Computed values

BaMnCoP2 (I-4m2) / SOGGA11 / volume of the conventional unit cell: 187.4 Å³ / number of formula units Z: 2
MgSrBaTeO6 (P4/nmm) / r²SCAN / conventional cell volume: 259.0 Å³ / number of atoms in the cell: 20
PbCuSF (P4/nmm) / r2SCAN+rVV10 / unit cell volume (Z = 2): 134.4 Å³
Ga2ZnS4 (Aem2) / GGA-PBEsol / volume of the unit cell (28 atoms): 577.8 Å³
ThCr2Si2-type Pd2BaAs2 / RPBE / unit-cell volume (10 atoms): 226.3 Å³ / volume per atom: 22.63 Å³
beta-HgCu2I4 (I-42m) / MACE-MPA-0+D3(BJ) (machine-learned potential) / unit-cell volume: 450.1 Å³ / number of atoms in the cell: 14 / volume per atom: 32.15 Å³
PbMnMg (P4/nmm) / r²SCAN / unit-cell volume: 132.1 Å³ / number of formula units Z: 2
InCe (P4/mmm) / DFT-LDA / cell volume V (Z = 1): 48.04 Å³
Al3Mn6TaAs3 (P-6m2) / GGA-PBEsol / volume of the conventional unit cell (13 atoms): 175.5 Å³
MoNb2CN2 (Amm2) / r²SCAN / conventional cell volume: 128.4 Å³ / number of atoms in the cell: 12
Mn3Si (Pm-3m) / GGA-PBE / volume of the conventional unit cell: 46.34 Å³ / number of formula units Z: 1
Y2NiSiO6 (C2/c) / r2SCAN+U / unit cell volume: 521.6 Å³ / number of atoms in the cell: 40
Y5Mg4Zn (P4/mmm) / r²SCAN / volume of the conventional unit cell (10 atoms): 266.5 Å³
kalininite (Cr2ZnS4) / GGA-PBE / conventional cell volume (56 atoms): 1010 Å³
WVGdO6 (Pc) / r²SCAN / volume of the conventional unit cell (18 atoms): 219.6 Å³
CuMg3Ca (Cmmm) / r²SCAN / cell volume: 459.8 Å³ / number of formula units Z: 4 / volume per atom: 22.99 Å³